DFT results

AgFeO$_{2}$ (C2/c) by r²SCAN+U → root-mean-square displacement of Ag along one axis at 0 K 0.043 angstrom, root-mean-square displacement of Fe along one axis at 0 K 0.041 angstrom, root-mean-square displacement of O along one axis at 0 K 0.054 angstrom
cubic CdO$_{2}$ (Pa$\bar{3}$) by r²SCAN → root-mean-square displacement of Cd along one axis at 0 K 0.038 angstrom, root-mean-square displacement of O along one axis at 0 K 0.059 angstrom
Mg$_{6}$SeS$_{5}$ (C2/m) by r²SCAN → root-mean-square displacement of Mg along one axis at 0 K 0.059 angstrom, root-mean-square displacement of Se along one axis at 0 K 0.041 angstrom, root-mean-square displacement of S along one axis at 0 K 0.051 angstrom
Rb$_{2}$Hg(SeO$_{3}$)$_{2}$ (R$\bar{3}$m) by r²SCAN → root-mean-square displacement of Rb along one axis at 0 K 0.052 angstrom, root-mean-square displacement of Hg along one axis at 0 K 0.038 angstrom, root-mean-square displacement of Se along one axis at 0 K 0.044 angstrom, root-mean-square displacement of O along one axis at 0 K 0.072 angstrom
MnP-type PdGe (Pnma) by r²SCAN → root-mean-square displacement of Pd along one axis at 0 K 0.038 angstrom, root-mean-square displacement of Ge along one axis at 0 K 0.040 angstrom
Bi3FeO7 (P21) by r²SCAN+U → root-mean-square displacement of Bi along one axis at 0 K 0.031 angstrom, root-mean-square displacement of Fe along one axis at 0 K 0.041 angstrom, root-mean-square displacement of O along one axis at 0 K 0.061 angstrom
LuY$_{15}$O$_{24}$ (C2) by r²SCAN → root-mean-square displacement of Lu along one axis at 0 K 0.029 angstrom, root-mean-square displacement of Y along one axis at 0 K 0.034 angstrom, root-mean-square displacement of O along one axis at 0 K 0.054 angstrom
CaB$_{2}$O$_{4}$(II) by r²SCAN → root-mean-square displacement of Ca along one axis at 0 K 0.046 angstrom, root-mean-square displacement of B along one axis at 0 K 0.051 angstrom, root-mean-square displacement of O along one axis at 0 K 0.055 angstrom
Li$_{5}$ReN$_{4}$ (Pmmn) by r²SCAN → root-mean-square displacement of Li along one axis at 0 K 0.082 angstrom, root-mean-square displacement of Re along one axis at 0 K 0.028 angstrom, root-mean-square displacement of N along one axis at 0 K 0.056 angstrom
Na2Zn2Si2O7 (Ama2) by r²SCAN → root-mean-square displacement of Na along one axis at 0 K 0.068 angstrom, root-mean-square displacement of Zn along one axis at 0 K 0.043 angstrom, root-mean-square displacement of Si along one axis at 0 K 0.042 angstrom, root-mean-square displacement of O along one axis at 0 K 0.058 angstrom
Al2WO6 (P-31m) by r²SCAN → root-mean-square displacement of Al along one axis at 0 K 0.042 angstrom, root-mean-square displacement of W along one axis at 0 K 0.023 angstrom, root-mean-square displacement of O along one axis at 0 K 0.048 angstrom
BaZr3O4F6 (Fm-3m) by r²SCAN → root-mean-square displacement of Ba along one axis at 0 K 0.036 angstrom, root-mean-square displacement of Zr along one axis at 0 K 0.031 angstrom, root-mean-square displacement of O along one axis at 0 K 0.050 angstrom, root-mean-square displacement of F along one axis at 0 K 0.060 angstrom
Li$_{2}$Sr$_{6}$Cr$_{2}$ON$_{8}$ (P$\bar{1}$) by r²SCAN → root-mean-square displacement of Li along one axis at 0 K 0.078 angstrom, root-mean-square displacement of Sr along one axis at 0 K 0.041 angstrom, root-mean-square displacement of Cr along one axis at 0 K 0.036 angstrom, root-mean-square displacement of O along one axis at 0 K 0.068 angstrom, root-mean-square displacement of N along one axis at 0 K 0.059 angstrom
Ho3ScO6 (R-3) by r²SCAN → root-mean-square displacement of Ho along one axis at 0 K 0.029 angstrom, root-mean-square displacement of Sc along one axis at 0 K 0.039 angstrom, root-mean-square displacement of O along one axis at 0 K 0.054 angstrom
half-Heusler ScPtBi by r²SCAN → root-mean-square displacement of Sc along one axis at 0 K 0.044 angstrom, root-mean-square displacement of Pt along one axis at 0 K 0.032 angstrom, root-mean-square displacement of Bi along one axis at 0 K 0.030 angstrom
LaSeF (P-6m2) by r²SCAN → root-mean-square displacement of La along one axis at 0 K 0.034 angstrom, root-mean-square displacement of Se along one axis at 0 K 0.043 angstrom, root-mean-square displacement of F along one axis at 0 K 0.061 angstrom
SrSn$_{2}$As$_{2}$ (R$\bar{3}$m) by r²SCAN+rVV10 → root-mean-square displacement of Sr along one axis at 0 K 0.044 angstrom, root-mean-square displacement of Sn along one axis at 0 K 0.041 angstrom, root-mean-square displacement of As along one axis at 0 K 0.043 angstrom
In$_{2}$GaAs$_{3}$ (I$\bar{4}$m2) by r²SCAN+rVV10 → root-mean-square displacement of In along one axis at 0 K 0.041 angstrom, root-mean-square displacement of Ga along one axis at 0 K 0.045 angstrom, root-mean-square displacement of As along one axis at 0 K 0.042 angstrom
La$_{2}$ZrS$_{5}$ (Pnma) by r²SCAN → root-mean-square displacement of La along one axis at 0 K 0.036 angstrom, root-mean-square displacement of Zr along one axis at 0 K 0.038 angstrom, root-mean-square displacement of S along one axis at 0 K 0.051 angstrom
Rb3TlIn2O6 (C2/m) by r²SCAN → root-mean-square displacement of Rb along one axis at 0 K 0.045 angstrom, root-mean-square displacement of Tl along one axis at 0 K 0.030 angstrom, root-mean-square displacement of In along one axis at 0 K 0.034 angstrom, root-mean-square displacement of O along one axis at 0 K 0.058 angstrom
KGaPH (P3m1) by r²SCAN → root-mean-square displacement of K along one axis at 0 K 0.066 angstrom, root-mean-square displacement of Ga along one axis at 0 K 0.045 angstrom, root-mean-square displacement of P along one axis at 0 K 0.053 angstrom, root-mean-square displacement of H along one axis at 0 K 0.141 angstrom